DFT results

Y2Cu2Bi (P4/mbm) | r2SCAN meta-GGA | L* value 77 | redness (a*) 2 | b* value 1 | colour coordinate C* (CIELAB) 2
BaNi2(PO4)2 (R-3, rhombohedral), 600 K | r2SCAN+U | phonon frequency at which cumulative κ_lat reaches 50% of the total 75 cm⁻¹ | phonon frequency at which cumulative κ_lat reaches 90% of the total 269 cm⁻¹
CuBS2 (I-42d, tetragonal), native Cu interstitial | r2SCAN with HSE06 band edges | zero-phonon line energy E_ZPL for capture of a hole by the defect with charge -1 2.03 eV | lattice relaxation energy for hole capture by the -1 charge state 0.31 eV | mean energy of the phonons coupled to hole capture by a centre of charge -1 43 meV | classical energy barrier for hole capture by multiphonon emission at charge -1 2.42 eV | E_em (radiative h⁺ capture, initial charge -1) 1.72 eV | emission FWHM at 300 K for hole capture in charge state -1 0.33 eV
Ag2AlCr2S6 (C2/m, monoclinic), 300 K | r2SCAN meta-GGA | a-axis lattice thermal conductivity 6.0 W m⁻¹ K⁻¹ | κ_L,b 4.2 W m⁻¹ K⁻¹ | lattice part of the thermal conductivity along c 7.5 W m⁻¹ K⁻¹
Ba3Sr2Ca4Mg3Si6O24 (P3, trigonal) | r2SCAN meta-GGA | minimum silicon–oxygen bond distance d_min 1.60 Å | minimum magnesium–oxygen bond distance d_min 2.06 Å | minimum calcium–oxygen bond distance d_min 2.25 Å | minimum strontium–oxygen bond distance d_min 2.36 Å | minimum barium–oxygen bond distance d_min 2.78 Å
BaPbS3 (Pnma, orthorhombic), temperature: 300 | Boltzmann equation in PET-MAD, on a structure that the potential relaxed and DFT didn't | ratio of coherences' conductivity κ_C to total lattice thermal conductivity at 300 K (Boltzmann equation, machine-learned force field) 8.00 % | τ_4ph⁻¹/τ_tot⁻¹ for heat-carrying phonons at T = 300 K (machine-learned potential, Boltzmann equation) 5.0 % | cutoff MFP giving half of the total lattice thermal conductivity at 300 K by the BTE with a machine-learned force field 22.0 nm | a-axis lattice thermal conductivity at 300 K (BTE, machine-learned potential) 1.37 W m⁻¹ K⁻¹ | lattice thermal conductivity along the b axis at 300 K from the Boltzmann transport equation with a machine-learning potential 2.45 W m⁻¹ K⁻¹ | κ_L along c at 300 K (MLIP-BTE) 1.38 W m⁻¹ K⁻¹
Ca2IrCu3Sn4 (P-4m2, tetragonal) | r2SCAN meta-GGA | Fermi-level DOS including spin-orbit effects 0.44 per eV per atom
FeIrSb6 (C2/m, monoclinic) | r2SCAN+rVV10 | DOS(E_F) 0.028 per eV per atom
LuPd2Ag (P4/mmm, tetragonal) | DFT (PBEsol) | lowest zone-center optical phonon frequency (negative if imaginary) 109.6 cm⁻¹
Hf3Rh2CoAl3 (P-62m, hexagonal) | MS-B86bl | V/N 16.3 Å^3/atom
langasite-type Ca3Al3NbSi2O14 | r2SCAN meta-GGA (remark: without LO-TO splitting) | top zone-centre optical mode 999 cm⁻¹
LaAgAl3 (Cmcm) | r2SCAN meta-GGA | V/N 21.0 Å^3/atom
Rh4IrAl5 (P4/mmm, tetragonal) | r2SCAN meta-GGA | ρ(300 K) 5.3 micro-ohm cm
Li3Al2 (R-3m, rhombohedral) | revPBE | formation energy from the elements -0.18 eV/atom
CoNbTe2 (P21/c, monoclinic) | r2SCAN+rVV10 | incompressibility 42 GPa
YMg3Pt12 (P4/mmm, tetragonal) | r2SCAN meta-GGA | bare conduction-electron plasma energy E_p 4.89 eV | unscreened plasma energy (minimum over polarisation directions) 4.18 eV | total solar absorptance of an opaque surface 34 % | fraction of daylight transmitted by a 10-nm-thick film 14 % | spectral extent of optical hyperbolicity 0.00 eV | mean ε2 over 800–2500 nm (interband only, no Drude term) 35